wurtzite gallium mononitride, point defect H(i)^0, supercell size: 36 atoms
functional: PW91
calculated largest spacing between adjacent energy levels near the Fermi level: 1.870 eV
calculated energy of the lowest unoccupied state relative to the highest occupied state: 0.000 eV
measured: undoped GaN (wurtzite, P63mc): band gap = 3.4 eV (at Γ)

BaCu2S2 (space group I4/mmm)
functional: r2SCAN
theoretical density: 5.71 g cm⁻³
energy relative to competing phases: 12 meV per atom
cohesive energy: 4.26 eV/atom

orthorhombic SrPd (space group Cmcm)
functional: PBEsol
electronic density of states near the Fermi level (within about 0.2 eV): 0.268 states/eV per atom
average Fermi velocity: 3.456 10⁵ m/s
Hill shear modulus: 20.69 GPa
Hill Young's modulus E_H: 53.59 GPa
ν_H: 0.295
longitudinal wave velocity of the polycrystalline aggregate: 3.405 km/s

α-copper divanadate
functional: r2SCAN
shear elastic modulus: 30 GPa
Young modulus: 81 GPa

rocksalt columbium carbide, +0.8% biaxial strain parallel to (001)
functional: PBEsol
electronic density of states near the Fermi level (within about 0.2 eV): 0.367 states/eV per atom
average Fermi velocity: 8.085 10⁵ m/s
ħω_p (directional average): 7.495 eV
Drude plasma frequency for light polarized in the basal plane: 7.495 eV
c-axis Drude plasma frequency: 7.495 eV
directionally averaged resistivity–mean free path product: 7.176 10⁻¹⁶ Ω m²

hexagonal Zr2SnB2 (space group P-6m2)
functional: a learned potential, quasi-harmonic to first order, on a structure that the potential relaxed and DFT didn't
average linear thermal expansion coefficient at 300 K (machine-learning potential): 6.6 ppm/°C
average linear CTE (300–1000 K, MLIP): 7.7 ppm/°C
mean Grüneisen constant at 300 K using a machine-learned force field: 1.47
constant-volume temperature derivative of pressure at 300 K from a machine-learned force field: 3.20 MPa/K
axial thermal expansivity along a at T = 300 K using a machine-learned force field: 6.9 ppm/°C
MLIP-predicted axial thermal expansion coefficient α_b at 300 K: 6.9 ppm/°C

tetragonal LiCl2 (space group P4_2/mnm)
functional: r2SCAN+rVV10
mean atomic volume: 22.4 Å^3/atom

Pb2Cd3S4Se (space group Imm2)
functional: PET-OMat-S (machine-learned potential)
lowest Γ-point phonon frequency excluding acoustic modes (imaginary reported as negative): -31.50 cm^-1

monoclinic Mo3S4SeTe (space group Cm), 2D sheet, 1-layer
functional: PET-OMat-S+D3(BJ) (machine-learned potential)
cleaving energy: 0.52 J/m²

tetragonal PbGeTi2O6 (space group I4mm)
functional: PBE+U
calculated band gap: 2.15 eV

orthorhombic Mg3Ni2AuH3 (space group Pmmm)
functional: r2SCAN, at 300 K with vibrations
r2SCAN volume at 300 K including vibrational effects: 11.25 Å^3/atom

rhombohedral caesium tin iodide (space group R-3c)
functional: HSE06
calculated band gap: 0.82 eV

trigonal FrMo3O8 (space group P-3m1)
functional: r2SCAN
theoretical density: 4.37 g cm⁻³
energy relative to competing phases: 27 meV per atom

tetragonal Na2PbSCl2 (space group I4/mmm)
functional: r2SCAN
static dielectric constant ε_0: 110.4

orthorhombic BaNiC (space group Pnma)
functional: r2SCAN
net magnetic moment μ: 0.00 μB/atom

rhombohedral LiTl2YCl6 (space group R-3)
functional: r2SCAN+rVV10
theoretical density: 4.56 g cm⁻³
energy relative to competing phases: 19 meV per atom
cohesive energy: 3.87 eV/atom
measured: LiTl2YCl6 (phase not stated): density = 4.58 g/cm³ (single crystal, 1% Ce-doped)

alpha-CdSO4 (space group Pmn21)
functional: G0W0 from r2SCAN
min. E_g^dir (G0W0, r2SCAN start): 6.75 eV
energy difference between the lowest direct and fundamental quasiparticle gaps (G₀W₀, r²SCAN starting point): 0.34 eV

orthorhombic LiBe2BS4 (space group Pmn2_1)
functional: r2SCAN
heat of formation: -1.05 eV/atom

InGaAs2 (space group P3m1), neutral As vacancy (site 3 of 6), 48-atom cell
functional: r2SCAN+D4
remark: doubtful: the moment doesn't fit the electron count, so bands are partly filled on this k-mesh
total magnetization of the cell: 0.763 μB
maximum local spin moment: 0.044 μB

trigonal HfTaC2 (space group P-3m1)
functional: LDA
calculated band gap: 0.00 eV

orthorhombic V3PN (space group Cmcm)
functional: r2SCAN
net magnetic moment μ: 0.00 μB/atom

PbBeF4 (space group I-42m)
functional: a fit to the RPA's screening (on r2SCAN's bands)
screening wave vector: 1.34 Å⁻¹

CsLuC2O6 (space group C2/c), at 20 GPa
functional: PBEsol
static dielectric constant ε_0: 7.5

SnSi2O6 (space group C2)
functional: PBEsol
average distance between each O atom and its closest neighbour: 1.630 Å

triclinic Hf2ZrSi3N8 (space group P1)
functional: PET-OMAD-S (machine-learned potential)
aggregate shear-wave velocity V_S: 3.283 km/s
θ_D from the mean sound velocity: 482.1 K

cubic AlP2 (space group Pa-3)
functional: anisotropic Eliashberg theory in PBEsol
critical temperature within the anisotropic Migdal–Eliashberg formalism: 2.7 K

wurtzite cadmium monosulfide (space group P6_3mc), under 2 GPa
functional: PBEsol
electron band mass: 0.12 mₑ
measured: CdS (P63mc) at ambient pressure: electron mass = 0.2 m_e (300 K)

monoclinic Ba4Fe3TiO12 (space group Cm)
functional: r2SCANh
theoretical density: 6.31 g cm⁻³

rhombohedral NaTlO2 (space group R-3m)
functional: LDA
electron band mass: 0.22 mₑ

tetragonal IrAgCu2 (space group I-4m2)
functional: PBEsol
electron-phonon resistivity at 300 K: 28.1 μΩ·cm

monoclinic CaFe2PdO6 (space group C2/c)
functional: r2SCAN
highest magnetic moment on any atom: 3.41 μB
magnetisation μ_0M: 0.00 T
energy change from FM to the most stable non-FM ordering: -325 meV per magnetic atom

hexagonal BaAgSb (space group P6_3/mmc)
functional: PET-OMAD-S (machine-learned potential)
bulk modulus B: 41 GPa